Calculated properties

Formula, Space group, Method, Photodiode 3 dB bandwidth [GHz], Bandwidth × quantum efficiency [GHz], Saturation photocurrent per unit area [A/cm²], QE at 405 nm [%]
trigonal Ag2SrSe2, P-3m1, "a photodiode's simulation (drift-diffusion, with HSE06's gap and AMSET on r²SCAN's bands)", 25.85, 25.77, 4714.6, 100